Simulation summary

NbPRh (Pnma)
functional: r2SCAN
unit-cell volume: 170.2 Å³
number of formula units Z: 4

AsGa₄P₃ (Amm2)
functional: PET-MAD-S 1.6 (machine-learned potential)
unit-cell volume (16 atoms): 333.6 Å³

CrFeP (Pnma)
functional: r2SCAN
unit-cell volume (Z = 4): 137.4 Å³

Cs₂SSe₂Ti (P1̄)
functional: r2SCAN+rVV10
unit-cell volume (Z = 2): 444.7 Å³

Al₃AsSb₂ (Imm2)
functional: PET-OMat-S (machine-learned potential)
unit-cell volume (Z = 2): 333.9 Å³

hexagonal diamond Sn (P63/mmc)
functional: HSE06
unit-cell volume: 140.7 Å³
number of atoms in the cell: 4

AuCu (R3̄m)
functional: HSE06
unit-cell volume (hexagonal axes, 6 atoms): 90.84 Å³

Hf₃Pt₄ (R3̄)
functional: r2SCAN
unit-cell volume (hexagonal axes, Z = 6): 745.9 Å³
volume per atom: 17.76 Å³